Tl2SrTe2 in R-3m, (0001) surface by r²SCAN+rVV10 => surface ionization energy 3.79 eV
orthorhombic CdMg2Cs2S4(001) surface in Ibam, no. 72 by r²SCAN+rVV10 => surface ionization energy 3.22 eV
Cs2BaI4 in C2/m, (001) surface, 9.3 Å film by LDA => surface ionization energy 5.57 eV
tetragonal ordered Hf0.5Zr0.5SnS4(100) surface in I-4m2, no. 119, 8.3 Å thick layer by r2SCAN => surface ionization energy 6.28 eV
rutile HfO2(110) surface in P42/mnm, no. 136 by r2SCAN => surface ionization energy 7.48 eV
orthorhombic Sr2Si(101) surface, top layer SrSi, then Sr, from the bulk band edges by HSE06 => surface ionization energy 3.02 eV
Na2LiGaAs2 in Cmce, (130) surface, ending in Na over As, Na, LiGa, As, Na and As, from the bulk band edges by r2SCAN => surface ionization energy 3.17 eV
orthorhombic BeZnS2(110) surface in Pna21, no. 33, top layer Zn, then S, from the bulk band edges by HSE06 => surface ionization energy 6.85 eV
monoclinic RuSrO3(11-1) surface in P21/m, no. 11, top layer O, then O and Ru, from the bulk band edges by r2SCAN => surface ionization energy 4.40 eV
monoclinic Ba5Ge2N6(11-1) surface in C2/m, no. 12 by r²SCAN+rVV10 => surface ionization energy 1.74 eV
triclinic RuSi4P4(101) surface in P1, no. 1, top layer Si, then P, from the bulk band edges by HSE06 => surface ionization energy 5.87 eV
tetragonal HfSr2GeO6(110) surface in P4/mmm, no. 123, top layer a half layer of O, then Sr2HfGeO2, from the bulk band edges by r2SCAN => surface ionization energy 6.66 eV